We ran DFT (r2SCAN) on La₄AuGe (Pnma, No. 62) and found that its La-5d N(EF) per eV per La atom is 0.75, its La-4f N(EF) per eV per La atom is 0.083, its Au-5d N(EF) per eV per Au atom is 0.066, its Ge-4s N(EF) per eV per Ge atom is 0.017 and its Ge-4p N(EF) per eV per Ge atom is 0.19. We ran r2SCAN+rVV10 with HSE06 band edges on a palladium-on-rubidium antisite defect (PdRb) in Rb₂Pd₃Se₄ (Fddd, No. 70) (in the growth that favours it most) and found that its formation energy (EF = Eg/2) is 1.46 eV.